DFT results

CaSO₄ (calcium sulfate) [I4₁/a, #88] by r²SCAN => unit cell volume 273.6 Å³, number of atoms in the cell 24, volume per atom 11.40 Å³
Rb₃RuOF₅ [I4mm, #107] by r²SCAN => volume of the unit cell (Z = 2) 382.8 Å³
LiTiO₂ [P-3m1, #164] by GGA-PBEsol => cell volume 36.16 Å³, number of atoms in the cell 4
PtCuAsS₂ [Cmc2₁, #36] by GGA-PBEsol => cell volume V 342.8 Å³, number of atoms in the cell 20, volume per atom 17.14 Å³
Cd₂Zn₄S₅Se [R3m, #160] by PET-MAD-S 1.6 (machine-learned potential) => conventional cell volume (hexagonal axes, Z = 3) 790.1 Å³, volume per atom 21.95 Å³
Sc₄ZrNi₅ [P4/mmm, #123] by r²SCAN => cell volume 157.9 Å³, number of formula units Z 1, volume per atom 15.79 Å³
ZrAu7 [Fm-3m] by OFR2 => unit cell volume 567.5 Å³, number of atoms in the cell 32
Pt₅Ga₂ [Ibam, #72] by r²SCAN => cell volume V (28 atoms) 426.7 Å³